Computed values

When ZrTi2Ni6 (space group #2) is calculated with r²SCAN, the position of the reflectivity dip is 740 nm and the reflectivity at the dip is 46 %.
We ran r2SCAN+U on MnTi(SO4)3 (space group #161) and found that its average self-force constant of Mn is 142 N/m, its average self-force constant of Ti is 370 N/m, its average self-force constant of S is 1220 N/m and its average self-force constant of O is 372 N/m.
We ran r²SCAN on SrZrF6 (space group #67) and found that its energy above the hull (EAH) is 0.0 meV/atom, its cohesion energy is 5.76 eV atom⁻¹ and its mass density is 4.41 g cm⁻³.
We ran r²SCAN on V3Cr3C (space group #227) and found that its atomic volume is 11.4 Å3/atom.